Computed values

At the DD-r2SCANH with spin-orbit coupling level, La3Al5O12 (space group Ia-3d) shows a calculated electronic band gap of 6.5 eV.
According to r2SCAN+rVV10, Gd2CI2 (space group P-3m1) has a calculated electronic band gap of 0.7 eV.
At the HSE06 level, FeSnSbO6 (space group P-31c) shows a calculated electronic band gap of 3.5 eV.
At the HSE06 level, AgGa2S3Br (space group Cm) shows a calculated electronic band gap of 2.5 eV.
At the HSE06 level, CaMn4P12 (space group Im-3) shows a calculated electronic band gap of 0.0 eV.
According to HSE06, Ba4SeTe3 (space group Cmmm) (on the lattice of Pb4SeTe3) has a calculated electronic band gap of 1.6 eV.
According to r2SCAN, KGdTe2(11-20) surface (space group R-3m) (t_film = 8.9 Å) has a calculated electronic band gap of 1.7 eV.
According to HSE06, In2Ga2AsSb3 (space group Pm) has a calculated electronic band gap of 0.0 eV.